Computed values

We ran r²SCAN on BaSc₂As₂O [P4/mmm] and found that its energy above hull (E_hull) is 38 meV/atom, its E_coh is 5.23 eV per atom, its density of states at the Fermi level is 0.15 per eV per atom, its γ_band is 2.04 mJ/(mol K²) and its density ρ is 4.93 g/cc.